Formula	Symmetry	Method	Result
B2 TiCu	-	MS2	conventional cell volume 28.30 Å³; number of atoms in the cell 2; volume per atom 14.15 Å³
SnPt₂S₆	P3̄1m	r²SCAN+rVV10	conventional cell volume (9 atoms) 189.1 Å³
RuCoNiSi₆	I4mm	SCAN	conventional cell volume (18 atoms) 238.5 Å³
CaCo4O5	Pna21	r²SCAN+U	conventional cell volume (40 atoms) 511.6 Å³